Simulation summary

At the r2SCAN level, La2NiPd5 in P4/mmm shows a unit cell volume of 144.4 Å³ and a number of atoms in the cell of 8.

According to r2SCAN+rVV10, Br$_{5}$Eu$_{2}$Rb in I4/mcm has a conventional cell volume of 1001 Å³ and a number of atoms in the cell of 32.

At the MACE-MPA-0 (machine-learned potential) level, InPb in Pm$\bar{3}$m shows a unit-cell volume of 59.22 Å³ and a number of formula units Z of 1.

At the r2SCAN level, CoGe$_{2}$Nd$_{2}$ in C2/m shows a conventional cell volume (20 atoms) of 438.2 Å³.

At the PET-MAD-S 1.6+D3(BJ) (machine-learned potential) level, ZnSiP2 in P-4m2 shows a cell volume V of 74.40 Å³ and a number of formula units Z of 1.

At the r2SCAN level, Al$_{16}$Pd$_{7}$Ti$_{6}$ in Fm$\bar{3}$m shows a unit cell volume of 1795 Å³ and a number of formula units Z of 4.

According to PET-OMat-S (machine-learned potential), N$_{5}$Nb$_{2}$Ta$_{2}$Ti in P$\bar{6}$m2 has a unit cell volume (10 atoms) of 108.0 Å³ and a volume per atom of 10.80 Å³.

According to r2SCAN, As$_{2}$MnZn$_{2}$ in P$\bar{3}$m1 has a unit cell volume (5 atoms) of 93.00 Å³ and a volume per atom of 18.60 Å³.

According to HISS, As$_{2}$La$_{3}$O in Immm has a volume of the conventional unit cell of 301.9 Å³ and a number of atoms in the cell of 12.

At the r2SCAN level, Ag$_{6}$Au$_{2}$Pd$_{3}$ in P$\bar{1}$ shows a unit cell volume (11 atoms) of 182.5 Å³ and a volume per atom of 16.59 Å³.

According to r2SCAN+U, CdFe$_{3}$O$_{32}$P$_{8}$Zn$_{8}$ in P$\bar{1}$ has a conventional cell volume of 640.1 Å³, a number of atoms in the cell of 52 and a volume per atom of 12.31 Å³.

According to PET-MAD-S 1.6 (machine-learned potential), AgCa$_{2}$F$_{6}$Li in R3 has a volume of the unit cell (hexagonal axes, 30 atoms) of 423.4 Å³.

At the SCAN+rVV10 level, GeHf$_{2}$Si in Pmn2$_{1}$ shows a unit cell volume of 136.9 Å³ and a number of formula units Z of 2.

At the PBEsol level, Au in P6/mmm shows a unit cell volume of 18.61 Å³ and a number of atoms in the cell of 1.

At the PET-MAD-S 1.6 (machine-learned potential) level, Si$_{2}$TaTi$_{3}$Zn$_{2}$ in C2/m shows a unit cell volume of 238.5 Å³ and a number of atoms in the cell of 16.

At the r2SCAN level, Ta12CoRh3 in Fm-3 shows a unit-cell volume of 1075 Å³ and a number of atoms in the cell of 64.

According to r2SCAN+U, BaFe$_{2}$La$_{2}$O$_{7}$ in P4$_{2}$/mnm has a unit-cell volume of 648.0 Å³ and a number of atoms in the cell of 48.

At the r2SCAN+rVV10 level, Nb3Se5Br7 in P21/m shows a cell volume of 814.8 Å³ and a number of formula units Z of 2.

At the HSE06 level, Fr2KGaCl6 in Fm-3m shows a volume of the conventional unit cell (Z = 4) of 1278 Å³.

At the PBE level, KEuAu2Al2 in Cm shows a conventional cell volume of 291.7 Å³ and a number of atoms in the cell of 12.

At the PBE level, Al$_{6}$LuO$_{12}$Y in P1 shows a volume of the conventional unit cell of 224.6 Å³, a number of formula units Z of 1 and a volume per atom of 11.23 Å³.

According to r2SCAN+rVV10, dawsonite-type NaGa(CO$_{3}$)(OH)$_{2}$ has a unit cell volume (Z = 4) of 398.4 Å³.

According to PBE, GaNiTi in P$\bar{6}$2m has a cell volume V of 126.4 Å³ and a number of formula units Z of 3.

At the PET-MAD-S 1.6 (machine-learned potential) level, GaInN$_{2}$ in Cm shows a unit cell volume of 213.4 Å³, a number of formula units Z of 4 and a volume per atom of 13.34 Å³.

According to rev-vdW-DF2, CdH$_{2}$O$_{2}$ in P$\bar{3}$m1 has a unit cell volume (5 atoms) of 50.18 Å³.

According to HSE06+D3(BJ), I$_{2}$OOs in Immm has a cell volume (Z = 2) of 185.6 Å³.

At the optB88-vdW level, Au$_{5}$Ta in P4/mmm shows a volume of the unit cell (6 atoms) of 107.4 Å³.

At the PBEsol+D3(BJ) level, Ba$_{2}$HfSe$_{4}$ in I4/mmm shows a unit cell volume of 407.3 Å³ and a number of formula units Z of 2.

At the PBEsol level, LiSbS2 in R-3m shows a cell volume V (hexagonal axes, Z = 3) of 237.0 Å³.

According to r2SCAN, Ni$_{2}$PdY$_{4}$ in I$\bar{4}$2d has a cell volume V (Z = 4) of 633.4 Å³.

At the r2SCAN level, Na2FeScO4 in P2/m shows a unit cell volume (Z = 1) of 88.64 Å³.

According to r2SCAN, Al$_{4}$Pd$_{4}$Pt$_{5}$ in I4/m has a cell volume V (Z = 2) of 379.1 Å³.